Computed values

formula & space group & method & result \\
\hline
tetragonal PdRhY2 & No. 123 & DFT (r2SCAN) & avg. Bader vol. (Y) 15.0 Å^3; avg. Bader vol. (Rh) 26.8 Å^3; avg. Bader vol. (Pd) 25.8 Å^3 \\
CH3LiO3 & Pna21 & r2SCAN+rVV10 & avg. Bader vol. (Li) 3.0 Å^3; avg. Bader vol. (H) 3.4 Å^3; avg. Bader vol. (C) 6.3 Å^3; avg. Bader vol. (O) 17.9 Å^3 \\
orthorhombic Pd2Te & No. 62 & DFT (r2SCAN) & avg. Bader vol. (Pd) 17.6 Å^3; avg. Bader vol. (Te) 21.9 Å^3 \\
orthorhombic IrBi2CaO8 & No. 65 & DFT (r2SCAN) & avg. Bader vol. (Ca) 11.5 Å^3; avg. Bader vol. (Bi) 14.8 Å^3; avg. Bader vol. (Ir) 11.2 Å^3; avg. Bader vol. (O) 14.0 Å^3 \\
tetragonal GaZn3Ag4Ca2 & No. 115 & DFT (r2SCAN) & avg. Bader vol. (Ca) 15.0 Å^3; avg. Bader vol. (Ag) 24.3 Å^3; avg. Bader vol. (Zn) 18.6 Å^3; avg. Bader vol. (Ga) 19.8 Å^3 \\
orthorhombic Ga2Co & No. 63 & DFT (r2SCAN) & avg. Bader vol. (Co) 13.0 Å^3; avg. Bader vol. (Ga) 13.8 Å^3 \\
Li2SrCaBr6 & R3 & r2SCAN+rVV10 & avg. Bader vol. (Li) 4.0 Å^3; avg. Bader vol. (Sr) 19.8 Å^3; avg. Bader vol. (Ca) 14.1 Å^3; avg. Bader vol. (Br) 40.1 Å^3 \\
rhombohedral AgBa2Si & No. 160 & r2SCAN+rVV10 & avg. Bader vol. (Ba) 44.7 Å^3; avg. Bader vol. (Ag) 26.9 Å^3; avg. Bader vol. (Si) 32.3 Å^3 \\
cubic PtRuMgSc & No. 216 & DFT (r2SCAN) & avg. Bader vol. (Sc) 9.6 Å^3; avg. Bader vol. (Mg) 5.1 Å^3; avg. Bader vol. (Ru) 22.6 Å^3; avg. Bader vol. (Pt) 26.3 Å^3 \\
orthorhombic Zr2BC & No. 63 & DFT (r2SCAN) & avg. Bader vol. (Zr) 12.9 Å^3; avg. Bader vol. (B) 13.0 Å^3; avg. Bader vol. (C) 15.1 Å^3 \\
tetragonal CuPd5Fe4 & No. 123 & DFT (r2SCAN) & avg. Bader vol. (Fe) 11.1 Å^3; avg. Bader vol. (Pd) 16.2 Å^3; avg. Bader vol. (Cu) 11.2 Å^3 \\
monoclinic AuAg2Cu2Pd2 & No. 12 & DFT (r2SCAN) & avg. Bader vol. (Pd) 15.9 Å^3; avg. Bader vol. (Cu) 11.9 Å^3; avg. Bader vol. (Ag) 15.4 Å^3; avg. Bader vol. (Au) 18.7 Å^3 \\
triclinic C10H13BiCl2O2 & No. 2 & r2SCAN+rVV10 & avg. Bader vol. (H) 6.6 Å^3; avg. Bader vol. (C) 10.1 Å^3; avg. Bader vol. (Bi) 22.6 Å^3; avg. Bader vol. (O) 11.4 Å^3; avg. Bader vol. (Cl) 31.5 Å^3 \\
orthorhombic AuSc2S & No. 63 & DFT (r2SCAN) & avg. Bader vol. (Sc) 11.1 Å^3; avg. Bader vol. (Au) 28.6 Å^3; avg. Bader vol. (S) 25.9 Å^3 \\
cubic VCu3Se4 & No. 215 & DFT (r2SCAN) & avg. Bader vol. (Cu) 14.5 Å^3; avg. Bader vol. (V) 10.1 Å^3; avg. Bader vol. (Se) 30.1 Å^3 \\
monoclinic Sn3AuSr3 & No. 12 & DFT (r2SCAN) & avg. Bader vol. (Sr) 21.5 Å^3; avg. Bader vol. (Au) 32.4 Å^3; avg. Bader vol. (Sn) 40.4 Å^3 \\